triclinic Co3Li6I14 (P-1, #2)
functional: DFT-r2SCAN
theoretical density: 4.65 g/cm3
crystal binding energy relative to isolated atoms: 2.57 eV atom⁻¹

B3 beryllium selenide, +1.2% uniaxial strain parallel to [110]
functional: GW (G0W0 from PBE)
calculated minimum direct energy gap: 5.727 eV
observed: unstrained BeSe (zincblende, F-43m): smallest direct gap 5.5 eV (direct gap at zone centre)

orthorhombic PdK2Se2 (Immm, #71)
functional: DFT-r2SCAN
theoretical density: 4.20 g/cm3
energy relative to the most stable decomposition products: -54 meV per atom
crystal binding energy relative to isolated atoms: 3.23 eV atom⁻¹

monoclinic GaInSeTe (Cm, #8), ultrathin sheet, 1L
functional: PET-OMAD-S+D3(BJ) (machine-learned potential)
cleaving energy: 0.66 J/m2

AgRuO3 (Pnma)
functional: DFT-r2SCAN
theoretical density: 7.68 g/cm3
crystal binding energy relative to isolated atoms: 4.25 eV atom⁻¹
total density of states (TDOS) at EF: 0.09 per eV per atom

UWO6 (R-3)
functional: HSE06+D3
net magnetization: 0.00 μ_B/atom

orthorhombic Ga7Ni4Y3 (Immm, #71)
functional: DFT-r2SCAN
cell volume per atom: 16.7 A^3/atom

cubic NiSc (Pm-3m, #221), under 8 GPa pressure
functional: DFT-PBEsol
remark: without LO-TO splitting
ω_max(Γ): 223 cm⁻¹